Calculated properties

Crystal & Space group & Theory & Result \\
\hline
Cu$_{3}$O$_{4}$S$_{4}$Y$_{4}$ & I$\bar{4}$2m, No. 121 & r2SCAN meta-GGA & number of electrons in occupied 3p states per S atom 4.9; occupied S 3p band centre relative to E$_{F}$ -3.17 eV \\
ordered IrGa$_{0.8}$Al$_{0.2}$ & P4/mmm, No. 123 & r2SCAN meta-GGA & number of electrons in occupied 5d states per Ir atom 8.1; occupied Ir 5d band centre relative to E$_{F}$ -3.73 eV; number of electrons in occupied 4s states per Ga atom 1.0; occupied Ga 4s band centre relative to E$_{F}$ -8.77 eV; number of electrons in occupied 4p states per Ga atom 2.2; occupied Ga 4p band centre relative to E$_{F}$ -5.63 eV \\
I$_{2}$S$_{2}$V & P$\bar{1}$, No. 2 & r²SCAN+rVV10 & number of electrons in occupied 3d states per V atom 3.8; vanadium 3d band centre (filled states only, valence band top at zero) -1.75 eV; number of electrons in occupied 3p states per S atom 4.2; number of electrons in occupied 5p states per I atom 5.2; iodine 5p band centre (filled states only, valence band top at zero) -1.97 eV \\
CoF$_{4}$Li & P2$_{1}$/c, No. 14 & r²SCAN+U & number of electrons in occupied 3d states per Co atom 6.6; cobalt 3d band centre (filled states only, valence band top at zero) -4.16 eV; number of electrons in occupied 2p states per F atom 5.7; fluorine 2p band centre (filled states only, valence band top at zero) -2.09 eV \\
Ba$_{3}$O$_{9}$Ta$_{2}$Yb & P$\bar{3}$m1, No. 164 & r2SCAN meta-GGA & number of electrons in occupied 5p states per Ba atom 5.9; occupied Ba 5p band centre relative to E$_{F}$ -14.46 eV; number of electrons in occupied 5d states per Yb atom 1.0; occupied Yb 5d band centre relative to E$_{F}$ -5.98 eV; number of electrons in occupied 4f states per Yb atom 13.7 \\
LaRhPdGa2 & P4/nmm & r2SCAN meta-GGA & number of electrons in occupied 5d states per La atom 2.0; occupied La 5d band centre relative to E$_{F}$ -2.66 eV; number of electrons in occupied 4f states per La atom 0.2; occupied La 4f band centre relative to E$_{F}$ -1.88 eV; number of electrons in occupied 4d states per Rh atom 8.4; occupied Rh 4d band centre relative to E$_{F}$ -2.61 eV \\
C$_{3}$H$_{4}$KN$_{7}$O & P2$_{1}$, No. 4 & r²SCAN+rVV10 & number of electrons in occupied 2p states per N atom 3.4; nitrogen 2p band centre (filled states only, valence band top at zero) -3.87 eV; number of electrons in occupied 1s states per H atom 0.5; hydrogen 1s band centre (filled states only, valence band top at zero) -6.95 eV \\
Ce8CoGa3 & P63mc & r2SCAN meta-GGA & number of electrons in occupied 4s states per Ga atom 1.1; occupied Ga 4s band centre relative to E$_{F}$ -5.96 eV; number of electrons in occupied 4p states per Ga atom 2.0; occupied Ga 4p band centre relative to E$_{F}$ -1.44 eV \\
Rb3FeS3 & P21/c & r²SCAN+rVV10 & number of electrons in occupied 4p states per Rb atom 6.0; rubidium 4p band centre (filled states only, valence band top at zero) -10.68 eV; number of electrons in occupied 3d states per Fe atom 6.2; iron 3d band centre (filled states only, valence band top at zero) -3.54 eV; number of electrons in occupied 3p states per S atom 5.1; sulfur 3p band centre (filled states only, valence band top at zero) -1.59 eV \\
α-BLi$_{3}$O$_{3}$ & - & r2SCAN meta-GGA & number of electrons in occupied 2p states per B atom 1.1; boron 2p band centre (filled states only, valence band top at zero) -4.09 eV; number of electrons in occupied 2p states per O atom 5.2; oxygen 2p band centre (filled states only, valence band top at zero) -2.34 eV \\
C8H7NO2 & P21 & r²SCAN+rVV10 & number of electrons in occupied 2p states per N atom 3.6; nitrogen 2p band centre (filled states only, valence band top at zero) -6.17 eV \\
ordered Mg$_{0.25}$Cd$_{0.5}$Zn$_{0.25}$Te & I$\bar{4}$, No. 82 & r²SCAN+rVV10 & number of electrons in occupied 5p states per Te atom 5.1; tellurium 5p band centre (filled states only, valence band top at zero) -1.92 eV \\